Computed values

compound & space group & functional & remark & result \\
\hline
WMoV₉ & Cm, No. 8 & MACE-MPA-0 (machine-learned potential) & - & unit-cell volume 304.9 Å³; number of formula units Z 2; volume per atom 13.86 Å³ \\
TaNb2Ru5 & Pbam & r²SCAN & - & conventional cell volume (16 atoms) 243.8 Å³ \\
Sn₄Cu₄Hf₃ & C2/m, No. 12 & r²SCAN & - & unit-cell volume 399.7 Å³; number of atoms in the cell 22 \\
ReLiF₈ & P4/nnc, No. 126 & r²SCAN & - & volume of the conventional unit cell 241.2 Å³; number of formula units Z 2; volume per atom 12.06 Å³ \\
Sc4NiAu3Pb4 & P-43m & r²SCAN & - & cell volume (12 atoms) 273.4 Å³; volume per atom 22.78 Å³ \\
RuFeK₂O₆ & R3m, No. 160 & r²SCAN & - & unit cell volume (hexagonal axes) 407.1 Å³; number of formula units Z 3 \\
Sr2CrOsO6 & R-3 & r2SCAN+U & - & volume of the conventional unit cell (hexagonal axes, Z = 3) 357.0 Å³ \\
InPtLa₄ & F-43m, No. 216 & r²SCAN & - & cell volume 3009 Å³; number of atoms in the cell 96; volume per atom 31.34 Å³ \\
ZnSnS₂ & P6₃mc, No. 186 & optB88-vdW & - & cell volume 195.4 Å³; number of formula units Z 2; volume per atom 24.43 Å³ \\
ScI₃O₉ & P6₃, No. 173 & PBEsol & - & cell volume V 397.5 Å³; number of formula units Z 2; volume per atom 15.29 Å³ \\
BiAu₁₄Eu₃ & P3m1, No. 156 & PBE+U & - & unit cell volume 385.2 Å³; number of atoms in the cell 18; volume per atom 21.40 Å³ \\
Ta3Sb & Pm-3n & PBEsol & - & volume of the conventional unit cell (Z = 2) 143.9 Å³ \\
PtCaSiGe₂ & I4mm, No. 107 & PBEsol & - & volume of the unit cell (10 atoms) 187.6 Å³ \\
thallium cadmium trifluoride & R3c, No. 161 & r²SCAN & - & cell volume (hexagonal axes, Z = 6) 508.2 Å³; volume per atom 16.94 Å³ \\
K2PtF6 & P-3m1 & LDA & - & conventional cell volume 118.8 Å³; number of atoms in the cell 9; volume per atom 13.20 Å³ \\
Rb2Tl2PbO6 & C2/m & r²SCAN & - & unit cell volume (Z = 2) 397.1 Å³ \\
GeSi2N4 & P21/m & MACE-MPA-0+D3(BJ) (machine-learned potential) & - & unit cell volume (14 atoms) 154.9 Å³ \\
Au₂Hf & I4/mmm, No. 139 & PBE0 & - & unit-cell volume (Z = 2) 110.2 Å³ \\
Ta₃SiGe₄ & P-43m, No. 215 & BEEF-vdW & - & unit cell volume 199.6 Å³; number of formula units Z 1; volume per atom 24.95 Å³ \\
BaSiCl5F & I4mm & r²SCAN & - & volume of the conventional unit cell 519.8 Å³; number of atoms in the cell 16 \\
SrAuP & Cmc21 & PBEsol & - & unit-cell volume 286.0 Å³; number of atoms in the cell 12 \\
Ga₂CuAuSe₄ & I-42m, No. 121 & PET-MAD-S 1.6+D3(BJ) (machine-learned potential) & - & cell volume V 363.7 Å³; number of atoms in the cell 16 \\
TiSiC₂ & R3m, No. 160 & PBEsol & - & unit cell volume (hexagonal axes, 12 atoms) 139.0 Å³ \\
Ni₂PtMn & Pmmm, No. 47 & SevenNet-l3i5 (machine-learned potential) & not the ground state & unit-cell volume 50.08 Å³; number of formula units Z 1 \\